Computed values

Formula	Symmetry	Case	Theory	Remark	Result
NaAgTeSe3	No. 11	-	r²SCAN+rVV10	-	field gradient Vzz (Te) -7.04 ×10²¹ V/m²; field gradient's asymmetry (Te) 0.30
Ca3Co2Ge7	No. 65	-	r²SCAN	-	interband ε2 (0.5 eV) 89; interband ε2 (0.75 eV) 41; interband ε2 (1 eV) 38; interband ε2 (1.25 eV) 31; interband ε2 (1.5 eV) 21; interband ε2 (2 eV) 15
Ca2CuO2F2	No. 139	-	r²SCAN	-	rms displacement at 298 K (F, c) 0.103 Å; rms displacement at 298 K (F, perpendicular to c) 0.092 Å
Bi3Se4	R-3m	Ga substituting for Bi (site 2 of 2), 1 in 12	SevenNet-0 (machine-learned potential)	doubtful: it includes the strain energy of another functional's geometry	substitution energy -0.15 eV
ZnGaAl2SiN5	P21	-	HSE	-	calculated least direct gap 4.81 eV; calculated band gap with spin-orbit coupling 4.81 eV; energy above competing phases 10 meV/atom
CaPd2Sn	No. 33	(100) face, 3.7 Å slab	HSE	-	work function 3.30 eV
TiGeMoO6	No. 163	-	r²SCAN+U	-	electrons per atom (filled shells, Mo 4d) 3.7; band centre from the valence band top (filled shells, Mo 4d) -3.48 eV; electrons per atom (filled shells, O 2p) 4.9; band centre from the valence band top (filled shells, O 2p) -3.65 eV
Mg2AgAuGa	No. 11	-	r²SCAN	-	states at the Fermi level 0.28 per eV per atom